Simulation summary

- InGa4As5 (space group R3m): PBE unit cell volume (hexagonal axes) 746.3 Å³, number of formula units Z 3
- Sc2NiP2 (space group P6_3/mmc, no. 194): r²SCAN unit cell volume (10 atoms) 163.1 Å³
- ScAl7N8 (space group Cm, no. 8): r²SCAN unit cell volume (32 atoms) 347.8 Å³
- Ru5NiSi6 (space group C2/m, no. 12): PBEsol unit cell volume (24 atoms) 292.5 Å³
- Bi2Mg4O9 (space group R-3c, no. 167): r²SCAN unit cell volume (hexagonal axes, 90 atoms) 1117 Å³
- KPd3GeSi (space group P-6m2, no. 187): r²SCAN unit cell volume (6 atoms) 112.5 Å³, volume per atom 18.75 Å³
- PbZrO3 (space group P4mm, no. 99): PBEsol unit cell volume (Z = 1) 72.00 Å³, volume per atom 14.40 Å³
- Ba5Ta2O9Cl2 (space group P6_3/mmc, no. 194): r²SCAN unit cell volume (Z = 2) 769.3 Å³
- Co3Pd (space group Pmmn): PBEsol unit cell volume 92.45 Å³, number of atoms in the cell 8
- AuAg2Sn (space group P-6m2, no. 187): PBEsol unit cell volume (4 atoms) 84.36 Å³
- C15H12BrFN2O4 (space group P1, no. 1): r²SCAN+rVV10 unit cell volume (Z = 1) 353.8 Å³
- SnTiS2Se2 (space group P3m1): LDA unit cell volume (6 atoms) 126.1 Å³
- Ca2P (space group R-3m, no. 166): PBEsol unit cell volume (hexagonal axes, 9 atoms) 301.9 Å³, volume per atom 33.55 Å³
- Mg4STe3 (space group R3m): optPBE-vdW unit cell volume (hexagonal axes) 753.4 Å³, number of formula units Z 3, volume per atom 31.39 Å³
- V4FeCo3Pt2Ni6 (space group C2, no. 5): PBEsol unit cell volume 371.5 Å³, number of formula units Z 2, volume per atom 11.61 Å³
- Sc8Ru2Zn (space group Imm2): r²SCAN unit cell volume (22 atoms) 451.4 Å³, volume per atom 20.52 Å³
- Sr2Ni3CuSi2 (space group P3m1): r²SCAN unit cell volume (Z = 1) 148.5 Å³, volume per atom 18.56 Å³
- huanzalaite (MgWO4): PET-OMat-S (machine-learned potential) unit cell volume 137.4 Å³, number of atoms in the cell 12, volume per atom 11.45 Å³
- Lu3Sb3TeO12 (space group P1, no. 1): HSE06+D3 unit cell volume (Z = 1) 256.6 Å³, volume per atom 13.51 Å³
- LaYCu2 (space group Fm-3m, no. 225): PBEsol unit cell volume (Z = 4) 347.1 Å³, volume per atom 21.69 Å³
- Sr2SbAsO6 (space group C2/m, no. 12): r²SCAN unit cell volume (Z = 2) 266.1 Å³
- Sc5In2N7 (space group R-3m, no. 166): PET-OMat-S (machine-learned potential) unit cell volume (hexagonal axes) 501.8 Å³, number of formula units Z 3
- TiSnSe4 (space group P2/m, no. 10): r²SCAN+rVV10 unit cell volume (Z = 1) 148.0 Å³
- NbVO5 (space group Cm, no. 8): MACE-MPA-0+D3(BJ) (machine-learned potential) unit cell volume 188.5 Å³, number of atoms in the cell 14, volume per atom 13.46 Å³
- Sc6Sn2O (space group P-3m1, no. 164): r²SCAN unit cell volume 179.3 Å³, number of atoms in the cell 9, volume per atom 19.92 Å³
- Sr10N4SeS3 (space group P1): HSE12s+SOC unit cell volume 454.2 Å³, number of formula units Z 1, volume per atom 25.23 Å³
- IrGa (space group Pnma, no. 62): PBEsol unit cell volume (8 atoms) 117.4 Å³
- CsKSe (space group P4/nmm, no. 129): r²SCAN unit cell volume 240.3 Å³, number of atoms in the cell 6
- Na6MnI2Br6 (space group Fm-3m, no. 225): r²SCAN+U+rVV10 unit cell volume (Z = 4) 1758 Å³, volume per atom 29.30 Å³
- Sr6AsPSb2 (space group Pmm2, no. 25): optB88-vdW unit cell volume 345.5 Å³, number of atoms in the cell 10
- Ba2InSi (space group Amm2, no. 38): r²SCAN unit cell volume (16 atoms) 590.4 Å³, volume per atom 36.90 Å³
- Hf2CoAs (space group P21/m): r²SCAN unit cell volume (8 atoms) 137.0 Å³